DFT results

| Formula | Symmetry | Case | Theory | Result |
|---|---|---|---|---|
| NbVSe4 | P2/m | - | r2SCAN+rVV10 | C11 112 GPa; C12 20.7 GPa; C13 11.8 GPa; C22 118 GPa; C23 13.0 GPa; C33 44.8 GPa |
| CdMnOS | Pmmn | moments alternating up-down-up-down | hybrid DFT (HSE06) | largest atomic spin magnetic moment 4.312 μ_B |
| Mn2Pd3Sn | C2/m | - | DFT (r2SCAN) | shear modulus of elasticity 44.3 GPa; Young modulus 120 GPa; lateral contraction ratio ν 0.36; density ρ 9.56 g/cc; inverse volume compressibility 137 GPa; elastic anisotropy (universal index) 2.8 |
| La3IrPd2 | Cmmm | - | DFT (r2SCAN) | La 5d orbital occupancy per atom 2.1; lanthanum 5d band centre (filled states only, Fermi level at zero) -2.62 eV; La 4f orbital occupancy per atom 0.2; lanthanum 4f band centre (filled states only, Fermi level at zero) -2.25 eV; Ir 5d orbital occupancy per atom 8.0; iridium 5d band centre (filled states only, Fermi level at zero) -2.47 eV |
| C15H13Cl2NO2 | P-1 | - | r2SCAN+rVV10 | C 2p orbital occupancy per atom 2.7; centroid of the occupied C 2p PDOS (E_VBM = 0) -5.34 eV; H 1s orbital occupancy per atom 0.7; centroid of the occupied H 1s PDOS (E_VBM = 0) -6.03 eV; O 2p orbital occupancy per atom 4.4; centroid of the occupied O 2p PDOS (E_VBM = 0) -4.65 eV |
| Ca3BN3 | P4/mmm | - | hybrid DFT (HSE06) | calculated band-gap energy 1.35 eV |
| Mo3Cr3B4 | Amm2 | - | DFT (r2SCAN) | calculated band-gap energy 0.00 eV |
| HfSeH2 | R-3m | isolated sheet, number of layers: 2 | DFT-PBEsol | surface electron affinity (EA) 4.73 eV |